First-principles data

- Ti6N5 (C2/m): PBEsol+DMFT at 600 K, paramagnetic mass enhancement by DMFT 1.18, electronic heat capacity coefficient γ by DMFT, per formula unit 16.8 mJ/(mol K²), instantaneous local moment by DMFT 1.48 μB, lasting local moment by DMFT 0.07 μB, paramagnet's gap by DMFT 0.0 eV